DFT results

With DFT (r2SCAN), we obtain for the (01-12) surface of NiIr2F9 (P321) (ending in half a plane of NiF over F) a Ni magnetic moment (topmost sites, within atomic spheres) of 1.65 Bohr magnetons. Calculations on the (121) surface of orthorhombic YFeO3 (Pnma) (ending in O over 2 O, O and O) with r2SCAN+U yield a Fe magnetic moment (topmost sites, within atomic spheres) of 3.76 Bohr magnetons. With DFT (r2SCAN), we obtain for a (104)-oriented surface of MnCo3Ga4 (P4/mmm, no. 123) (MnCo3Ga4 termination above MnCo3Ga4) a Co magnetic moment (topmost sites, within atomic spheres) of 1.36 Bohr magnetons and a Mn magnetic moment (topmost sites, within atomic spheres) of 3.87 Bohr magnetons. Calculations on the (010) surface of Co2(TeO3)F2 (Pnma) (ending in F over Co) with r2SCAN+U yield a Co magnetic moment (topmost sites, within atomic spheres) of 2.52 Bohr magnetons. Calculations on a (100)-oriented surface of GdMoO4Cl (C2/m, no. 12) (O termination above Cl and Mo) with DFT (r2SCAN) yield a Gd magnetic moment (topmost sites, within atomic spheres) of 6.88 Bohr magnetons. With r2SCAN+U, we obtain for the (100) surface of Mg3Fe2O7 (Cmc21) (ending in O over Mg) a Fe magnetic moment (topmost sites, within atomic spheres) of 3.27 Bohr magnetons. With DFT (r2SCAN), we obtain for the (103) surface of UFe2Si2 (I4/mmm) (ending in Fe over Si) a Fe magnetic moment (topmost sites, within atomic spheres) of 2.47 Bohr magnetons and a U magnetic moment (topmost sites, within atomic spheres) of 2.28 Bohr magnetons.